Calculated properties

HgGa2O2Se2 [#1] by DFT (PBEsol) => Voigt–Reuss–Hill shear modulus 20.97 GPa, Young's modulus E in the Hill approximation 55.09 GPa, Poisson's ratio (Voigt–Reuss–Hill average) 0.313, vL (polycrystal) 3.476 km/s, transverse wave speed cT in a polycrystalline solid 1.812 km/s
Al5As3Se3 [#25] by PET-OMat-S (machine-learned potential) => Voigt–Reuss–Hill shear modulus 27.01 GPa, Young's modulus E in the Hill approximation 67.20 GPa, Poisson's ratio (Voigt–Reuss–Hill average) 0.244, vL (polycrystal) 4.687 km/s, transverse wave speed cT in a polycrystalline solid 2.727 km/s, θD from elastic constants 308.9 K